Computed values

Formula  Space group  Theory  Result
RuAl3  P6_3/mmc  DFT-PBEsol  mean atomic volume 15.2 Å³/atom
YZrN2  P4/mmm  DFT (r2SCAN)  modulus of rigidity 155 GPa; E-modulus 375 GPa; ν 0.21; density 6.55 g/cm³; bulk modulus −V(∂P/∂V) 214 GPa; elastic anisotropy (universal index) 0.05
Tb4Sc3Se7  R-3m  DFT (r2SCAN)  density 7.01 g/cm³; signed distance to the hull of all other phases (positive above) 24 meV/atom; N(EF) 0.50 per eV per atom
Rb2LiPaTe4  P2/m  r²SCAN+rVV10  ΔE_hull 40 meV/atom; atomisation energy per atom 3.67 eV atom⁻¹; density 5.28 g/cm³; formation enthalpy with spin-orbit coupling -1.161 eV atom⁻¹
GaGeAsS  P3m1  HSE06 + SOC  intrinsic σ/τ at 900 K 0.00093 ×10¹⁸ per Ω m s
ordered Mg0.4Cd0.2Zn0.4Se  Imm2  r²SCAN+rVV10 shifted to the HSE06 gap  n(0) 2.31; optical permittivity ε_opt 5.35; optical constant n at 589 nm 2.46; birefringence Δn at long wavelengths 0.006; birefringence at a wavelength of 589 nm 0.023; direct absorption onset at α = 1 μm⁻¹ 2.62 eV
Pt2GeO6  C2/m  hybrid DFT (HSE06)  theoretical bandgap 3.24 eV
SrAl2Te2Se2  Pnc2  DFT (r2SCAN)  mean atomic volume 30.6 Å³/atom
BaSnF6  R-3  DFT (r2SCAN)  Ba RMS displacement per axis at 298 K 0.100 Å; Sn RMS displacement per axis at 298 K 0.088 Å; F RMS displacement per axis at 298 K 0.126 Å
Mg2Au2Al  P4/mbm  DFT (r2SCAN)  Re εr at 633 nm wavelength -23; imaginary permittivity ε″ at 633 nm 11
ThCr2Si2-type RbCo2Se2  -  DFT (r2SCAN)  mean atomic volume 22.0 Å³/atom
Na2TlHoBr6  R3  r²SCAN+rVV10  mean atomic volume 32.1 Å³/atom